Ag3Pd (I4/mmm, tetragonal); r2SCAN; D(EF) 0.26 per eV per atom
RuTiAs (Pnma, orthorhombic); r2SCAN; titanium electric field gradient (Vzz) -2.60 ×10²¹ V/m²; EFG asymmetry parameter η at the Ti site 0.32; absolute value of eQV_zz/h at the titanium nucleus 15.5 MHz; max. NQR freq. (Ti) 3.29 MHz; ruthenium electric field gradient (Vzz) 3.14 ×10²¹ V/m²; EFG asymmetry parameter η at the Ru site 0.25
VNb4O12 (P1, triclinic); r²SCAN+U; magnetization M 0.1 μB per atom
PaAgNa2S4 (P2/m, monoclinic); r2SCAN; energy offset between the first and second valence bands 0.43 eV
Al2PtPd2IrTi2 (P-4m2, tetragonal); r2SCAN (remark: metallic, and in good metals electrons carry most of the heat); Pugh's ratio B/G 8.31; longitudinal speed of sound 4.69 km/s; shear-wave speed cs 1.51 km/s; average sound speed v_avg 1.72 km/s; Debye temperature 208 K; minimum lattice thermal conductivity 0.71 W/m·K
monoclinic Cu2SiS3 (Cc), holes; HSE06+SOC; largest ratio of power factor to scattering time at room temperature 16 ×10¹⁰ W/(m K² s); largest ratio of power factor to scattering time at 600 K 38 ×10¹⁰ W/(m K² s); largest ratio of power factor to scattering time at 900 K 54 ×10¹⁰ W/(m K² s)
GeScSbSe (P3m1, trigonal); r²SCAN+D3(BJ); min. optical phonon freq. at Γ (imag. as negative) 12.74 cm^-1
Li2VO2F (C2/m); HSE06; maximum absolute local magnetic moment on V (atomic-sphere integration) 1.49 μ_B
PuCaO2I (P2_1/m, monoclinic); r²SCAN+U; average QTAIM charge of Ca 1.57 e; average QTAIM charge of Pu 1.98 e; average QTAIM charge of O -1.39 e; average QTAIM charge of I -0.78 e
Sc2GeTe (P6_3/mmc, hexagonal); r2SCAN; wavelength of the reflectance dip 530 nm; R_min at the reflectivity dip 37 %
Sn4Pd4SrBa (P-1, triclinic); PBEsol; average DOS within approximately ±0.4 eV of the Fermi level 0.484 states/eV per atom; maximum phonon frequency at Γ (simulation cell) 193.9 cm^-1; BaPd2Sn2–SrPd2Sn2 mixing energy (C2/m endmembers as reference) 2.733 meV per atom
AlLaCaO4 (I4mm, tetragonal), 600 K; r2SCAN; cutoff frequency for 50% of the phonon heat transport 92 cm^-1; cutoff frequency for 90% of the phonon heat transport 490 cm^-1